Calculated properties

r²SCAN run on Sr3Pt4In2 (C2/m) finished: interband ε2 (3 eV) = 7.4, interband ε2 (5 eV) = 4.8
r²SCAN run on Sr3Pt4In4 (Immm) finished: interband ε2 (0.5 eV) = 65, interband ε2 (0.75 eV) = 36, interband ε2 (1 eV) = 34, interband ε2 (1.25 eV) = 28, interband ε2 (1.5 eV) = 23, interband ε2 (2 eV) = 13
r²SCAN run on SrRhPt2Ga4 (R-3m, #166) finished: interband ε2 (0.5 eV) = 30, interband ε2 (0.75 eV) = 28, interband ε2 (1 eV) = 31, interband ε2 (1.25 eV) = 24, interband ε2 (1.5 eV) = 16, interband ε2 (2 eV) = 15
r²SCAN run on Pd9PtBi2 (P4/mmm, #123) finished: interband ε2 (3 eV) = 12, interband ε2 (5 eV) = 5.9